Computed values

With SevenNet-0 (machine-learned potential), we obtain for V2Fe2Co3 (R3m) a modulus of rigidity (Hill average) of 47.27 GPa, an E_Hill of 132.2 GPa, an elastic stiffness coefficient c11 of 322.3 GPa, an elastic stiffness coefficient c12 of 207.3 GPa, an elastic stiffness coefficient c13 of 124.8 GPa and an elastic stiffness coefficient c33 of 381.7 GPa.
Measurements on unstrained AlN (2H, P63mc) find a band gap of 6.2 eV (300 K). Calculations on wurtzite AlN (P63mc) (-1.5% biaxial strain in the (11-20) plane) with PBE0 yield a theoretical band gap of 6.5 eV.
Calculations on SrScIn (P4/nmm) with DFT (PBEsol) yield a lowest zone-center optical phonon frequency (negative if imaginary) of 83.09 cm-1.
With HSE06 with spin–orbit coupling, we obtain for the InAs1−xPx (x = 0.75)/InxAl1−xAs (x = 0.5625) interface, pseudomorphic on InP(001) a CBO (second layer − the first layer) of 0.264 eV, a VBO (first layer − the second layer) of -0.065 eV, a theoretical band gap Eg of the first layer of 1.094 eV and a theoretical band gap Eg of the second layer of 1.293 eV.
With r2SCAN meta-GGA, we obtain for amorphous Si50Ta39Sc11 oxide (remark: a learned potential made the glass) a formation energy E_f of -3.005 eV atom⁻¹.
Calculations on the (31-1) surface of Cu2Mn3O8 (C2/m) (ending in O over MnO2) with r²SCAN+U yield an average surface stress (fxx + fyy)/2 (positive in tension) of 1.0 N/m.
With HSE06 hybrid DFT, we obtain for BaSrZn2O2Te2 (P3m1) a clamped-ion dielectric permittivity ε(∞) of 5.22, an index of refraction (n) of 2.29, a Δn of 0.284, a sub-bandgap reflectance of 0.153 and a high-frequency polarizability α∞ of 27.6 Å³ per formula unit.
With r2SCAN meta-GGA, we obtain for Ta6CrRh (I4/mmm) a Ta 5d projected DOS at the Fermi level (states/eV per Ta atom) of 0.48, a Cr 3d projected DOS at the Fermi level (states/eV per Cr atom) of 0.66 and a Rh 4d projected DOS at the Fermi level (states/eV per Rh atom) of 0.43.
Calculations on an interstitial hydrogen atom in Sc4C3 (I-43d) (in the growth that favours it most) with r²SCAN with HSE06 band edges yield a defect formation enthalpy with the Fermi energy at midgap of 1.47 eV.
With r2SCAN meta-GGA, we obtain for a (0001)-oriented Y2Rh3Ge surface (R-3m) an E_vac − EF of 3.0 eV.
With r2SCAN meta-GGA, we obtain for Ca3Pt3In (Cmcm) a Drude plasma frequency of 3.65 eV, a √⟨v_F²⟩ of 5.74 ×10⁵ m/s, a figure of merit ρ0λ of 22.5 ×10⁻¹⁶ Ω m², a plasma frequency along the direction where it is lowest of 2.82 eV, a Drude plasma energy (maximum over directions) of 4.63 eV and a ρ × λ (best axis) of 15.5 ×10⁻¹⁶ Ω m².
Calculations on Cr4InGaN2 (P-6m2) with r2SCAN meta-GGA (remark: metallic, and in good metals electrons carry most of the heat) yield a K/μ of 1.40, a vl of 6.21 km/s, a transverse elastic wave velocity vt of 3.76 km/s, a mean acoustic wave velocity of 4.15 km/s, a Debye temperature TD of 533 K and a minimum lattice thermal conductivity of 1.4 W/(m K).